DFT results

We ran r²SCAN on Ag2HgSnS2Se2 (space group Fmm2) (-2.4% biaxial strain in the (001) plane) and found that its longest distance from Hg to its first shell of neighbours is 2.658 Å and its strain normal to the (001) plane is 3.432 %. When Hg2 Mg1 S3 (space group Cc) (uniaxial [010] strain of +1.2%) is calculated with HSE06, the longest distance from Hg to its first shell of neighbours is 2.567 Å and the mean transverse strain is -0.419 %.